First-principles data

Calculations on manganese tungsten oxide (Mn6WO12) in R-3, #148 (temperature: 300) with Boltzmann equation in r²SCAN yield an average frequency-normalised phonon broadening at 300 K at the r2SCAN level of 8.3 %.